La6OSTe4 (space group C2/m), at 4 GPa by DFT (PBEsol) → minimum optical phonon frequency ω_min at the Γ point (imaginary modes negative) 52.45 cm⁻¹
LaZrCo (space group P4/nmm) by r2SCAN meta-GGA → bulk elastic modulus 83 GPa
AlGaHfMgO6 (space group R3) by HSE06 hybrid DFT → theoretical band gap 6.48 eV
B6Ni3Tb2 (space group Cmmm) by r2SCAN meta-GGA → Fermi-level DOS projected onto Tb 5d orbitals (per eV per Tb atom) 0.42, Fermi-level DOS projected onto Ni 3d orbitals (per eV per Ni atom) 0.46, Fermi-level DOS projected onto B 2p orbitals (per eV per B atom) 0.16
Ba2Cr3La3O15Ti2 (space group Cmmm) by r2SCAN+U → avg. Bader charge (Ba) 1.56 e, avg. Bader charge (La) 2.17 e, avg. Bader charge (Cr) 1.87 e, avg. Bader charge (Ti) 2.36 e, avg. Bader charge (O) -1.33 e
Br6HfNa2 (space group P-31m) by r2SCAN+rVV10 → theoretical band gap 3.64 eV
antiperovskite Y3TlC (space group Pm-3m) by r2SCAN meta-GGA → Fermi-level DOS projected onto Y 4d orbitals (per eV per Y atom) 0.081, Fermi-level DOS projected onto Tl 6s orbitals (per eV per Tl atom) 0.00, Fermi-level DOS projected onto Tl 6p orbitals (per eV per Tl atom) 0.019, Fermi-level DOS projected onto C 2p orbitals (per eV per C atom) 0.005
AgInS2 (space group R-3m), hole transport by r2SCAN+SOC (remark: The undoped crystal's own electrons and holes change the coefficient by 10 μV/K or more up to 10¹⁹ per cm³ at 600 K and up to 10²⁰ at 900 K, and the second set's often at heavier doping and lower temperature too. Those values, of which some even have their sign reversed, hang on the gap, and on giving electrons and holes the same relaxation time. r2SCAN usually makes a gap too narrow. HSE06 gives these bands a gap of 0.90 eV) → S at carrier concentration 1e+18 cm⁻³ and T = 900 K -2 μV/K, S at carrier concentration 1e+19 cm⁻³ and T = 900 K 53 μV/K, S at carrier concentration 1e+20 cm⁻³ and T = 900 K 314 μV/K, S at carrier concentration 1e+21 cm⁻³ and T = 900 K 204 μV/K
Zr1.524Ti0.476Cu (space group I4/mmm), random solid solution by r2SCAN meta-GGA → enthalpy of mixing 23.2 meV per atom, regular-solution interaction parameter 0.192 eV per shared site, D_calc 6.80 g cm⁻³, relative excess volume V^E/V_Vegard 0.3 %
Ca4PdZn (space group P4/mmm) by DFT (PBEsol) → formation energy per atom -0.30 eV/atom
HfZr4N5 (space group I4/mmm), +1.2% biaxial strain in the (001) plane by PET-MAD-S 1.6 (machine-learned potential) → mean atomic volume 12.3 Å^3/atom
fluorite CaF2 (110) grown on spinel MgSc2S4 (110) by r2SCAN+rVV10 → W_sep 0.614 J/m^2, shortest film–substrate distance 1.98 Å, dipole-induced potential shift at the interface -1.67 eV
CuBS2 (space group I-42d), Cr on Cu's site by r2SCAN with HSE06 band edges → ZPL position for electron capture by a center of charge +1 1.51 eV, Franck–Condon relaxation energy on electron trapping by the +1 charge state 0.12 eV, average phonon energy for electron capture in charge state +1 50 meV, lower bound on the Huang–Rhys factor S for electron capture in charge state +1 2.3, classical barrier for nonradiative electron capture in the +1 charge state 4.12 eV, PL peak position for radiative electron capture by the +1 charge state 1.39 eV
LiCuHfSe3 (space group Pnma) by r2SCAN meta-GGA → theoretical band gap 0.62 eV
CoMn2Si (space group F-43m), on the lattice of Mn2RuSi by DFT-LDA (remark: doubtful: a control may not isolate what it is meant to, or may not be quite as described) → density of states within about 0.2 eV of the Fermi energy 0.850 states/eV per atom, ⟨v_F⟩ 1.256 10⁵ m/s, spin polarization near E_F 93.36 %, largest local spin magnetic moment μ_spin 2.651 μ_B
FePt6Ga (space group P4/mmm) by r2SCAN meta-GGA → maximum ρλ over the transport axes 14.6 ×10⁻¹⁶ Ω m²